DFT results

## Cu<sub>2</sub>Ca<sub>3</sub> (P4/mbm, tetragonal)
r2SCAN meta-GGA results
formation energy relative to the convex hull: 41 meV atom⁻¹
crystal binding energy relative to isolated atoms: 2.86 eV/atom
N(E<sub>F</sub>): 0.82 per eV per atom
unrenormalized Sommerfeld coefficient γ<sub>0</sub>: 9.70 mJ/(mol K²)
density ρ: 3.14 g/cc

## RbKAgF6 (Cm)
r2SCAN meta-GGA results
constant-volume heat capacity at 50 K: 67.5 J/(mol K)
constant-volume heat capacity at 100 K: 126.9 J/(mol K)
constant-volume heat capacity at 200 K: 179.1 J/(mol K)
constant-volume heat capacity at 298 K: 199.8 J/(mol K)
constant-volume heat capacity at 600 K: 216.9 J/(mol K)
constant-volume heat capacity at 1000 K: 221.4 J/(mol K)

## BiSiSe<sub>3</sub> (R-3, rhombohedral)
r²SCAN+rVV10 results
constant-volume heat capacity at 50 K: 50.0 J/(mol K)
constant-volume heat capacity at 100 K: 83.5 J/(mol K)
constant-volume heat capacity at 200 K: 107.0 J/(mol K)
constant-volume heat capacity at 298 K: 115.5 J/(mol K)
constant-volume heat capacity at 600 K: 122.0 J/(mol K)
constant-volume heat capacity at 1000 K: 124.0 J/(mol K)

## Fe<sub>2</sub>TiZrH<sub>2</sub> (C2/m, monoclinic)
PBEsol+DMFT results
γ<sub>el</sub>: 13.170 mJ/(mol K²)

## CuLuO<sub>3</sub> (Pnma, orthorhombic)
r²SCAN+U, quasi-harmonic to first order, at constant pressure, with the electrons' part, if any results
C<sub>p</sub>(300 K) from r2SCAN+U: 98.5 J/(mol K)

## Zn<sub>4</sub>MnHf<sub>5</sub> (P4/mmm, tetragonal)
r2SCAN meta-GGA results
formation energy relative to the convex hull: 19 meV atom⁻¹
crystal binding energy relative to isolated atoms: 4.31 eV/atom
N(E<sub>F</sub>): 0.32 per eV per atom
unrenormalized Sommerfeld coefficient γ<sub>0</sub>: 7.4 mJ/(mol K²)
density ρ: 11.63 g/cc
formation energy with SOC: -0.216 eV/atom

## GaSr<sub>2</sub>SbO<sub>6</sub> (I4/m, tetragonal)
r2SCAN meta-GGA results
entropy of lattice vibrations at 50 K: 14 J/(mol K)
entropy of lattice vibrations at 100 K: 56 J/(mol K)
entropy of lattice vibrations at 200 K: 146 J/(mol K)
entropy of lattice vibrations at 298 K: 219 J/(mol K)
entropy of lattice vibrations at 600 K: 373 J/(mol K)
entropy of lattice vibrations at 1000 K: 495 J/(mol K)

## nickel nitride (Ni<sub>3</sub>N) (P6<sub>3</sub>22, hexagonal), (10-10) biaxial strain, ε = -1.2%
PBEsol+DMFT results
γ<sub>el</sub>: 7.692 mJ/(mol K²)